Calculated properties

Task: estimate the HSEsol result for Hg2Cd2ZnSe5 (space group I-4m2).
Answer: net magnetic moment μ 0.0 μB/atom

Task: estimate the r2SCAN+rVV10 result for P63/mmc Co(0001) on P3112 V6C5(0001).
Answer: interface separation energy 5.03 J m-2, minimum interfacial distance 1.90 angstrom and contact potential difference -0.576 eV

Q: What does r2SCAN, static, by perturbation theory give for Zn6(BF4)2As3F (space group P31m)?
A: The static powder d_eff is 6.91 pm/V and the maximum co-polarised NLO coefficient d in the static limit is 10.00 pm/V.

Task: estimate the DFT-r2SCAN result for La₃Ru₂Ga₇ (space group Cmmm, #65).
Answer: lightness (L*) 75, CIELAB a* 1, CIELAB b* 0.00 and C* 1

Task: estimate the r2SCAN+rVV10 result for SrSeO3 (space group P21/c).
Answer: E(VB) − E(VB−1) 0.00 eV

Q: What does DFT-PBEsol give for GdIn₄ (space group P2₁/m, #11)?
A: The electronic density of states near the Fermi level (within about 0.2 eV) is 0.510 states/eV per atom, the spin polarisation near the Fermi level is -22.35 %, the G_VRH is 22.27 GPa, the Young's modulus E in the Hill approximation is 59.05 GPa, the largest local magnetic moment (spin contribution) is 7.053 μB and the VRH Poisson's ratio is 0.326.

Q: What does DFT-r2SCAN give for Ba₂Pt₅Au₅ (space group Pmmm, #47)?
A: The Im ε_inter at ħω = 3 eV is 12 and the Im ε_inter at ħω = 5 eV is 5.5.

Q: What does r2SCAN+D3(BJ) give for ordered Mo₀.₅W₀.₅S₁.₇₅Te₀.₂₅ (space group P3m1, #156)?
A: The cell volume per atom is 19 Å^3/atom.

Task: estimate the r2SCAN+DMFT at 550 K with U = 6.1 eV, J = 0.75 eV and a fixed double counting result for Y2Fe2GaGe2Si (space group Amm2) (u: 6.1, j: 0.75, double counting: fixed, bands: r2scan, kelvin: 550).
Answer: relative DMFT spectral weight of the magnetic ions at the poorer gap edge (taken as 0 for no gap or a gap set by a wide band) 0.00 %

Task: estimate the DFT-r2SCAN result for AcRhF₇ (space group P2₁, #4).
Answer: number of 4d electrons per rhodium atom in filled states 6.6, centre of gravity of the occupied Rh 4d states with respect to the top of the valence band -3.30 eV, number of 6d electrons per actinium atom in filled states 0.8, centre of gravity of the occupied Ac 6d states with respect to the top of the valence band -4.03 eV, number of 5f electrons per actinium atom in filled states 0.3 and centre of gravity of the occupied Ac 5f states with respect to the top of the valence band -3.49 eV

Q: What does DFT-r2SCAN give for Ti₅Ge₂As₂ (space group Cmce, #64)?
A: The stiffness matrix element C44 is 65.6 GPa, the stiffness matrix element C55 is 86.4 GPa and the stiffness matrix element C66 is 20.6 GPa.

Task: estimate the DFT-r2SCAN result for Mn₄Ni₁₅Si (space group P4/mmm, #123).
Answer: Vzz(Si) -0.13 ×10²¹ V/m² and Si quadrupolar asymmetry parameter ηQ 0.00